Computed values

- tetragonal Ni8Al (space group No. 139): PBEsol+DMFT γel 80.874 mJ/(mol K²)
- cubic Ni7Cd (space group No. 225): PBEsol+DMFT γel 122.56 mJ/(mol K²)
- monoclinic FeNi2Te4 (space group No. 12), +1% (100) biaxial strain: PBEsol+DMFT γel 22.456 mJ/(mol K²)
- monoclinic NbS2 (space group No. 8): PBEsol+DMFT γel 7.458 mJ/(mol K²); vs experimental value: NbS2 (2H, P63/mmc): Sommerfeld coefficient = 18 mJ/(mol K²) (approximate value)